Simulation summary

Calculations on Li₄RhH₅ (lithium rhodium hydride) (I4/mmm, No. 139) with r2SCAN meta-GGA yield a daylight through a 10 nm film of 80 %, a width of hyperbolic range of 0.00 eV and a mean interband ε2 from 800 to 2500 nm of 7.3.